Simulation summary

Within HSE06 hybrid DFT, FeSeO (P2$_{1}$/c, no. 14) is found to have a volume of the unit cell of 145.3 Å³ and a number of atoms in the cell of 12.
Within DFT-LDA, AgSbSe$_{2}$ (R-3m, no. 166) is found to have a volume of the unit cell (hexagonal axes) of 268.7 Å³ and a number of formula units Z of 3.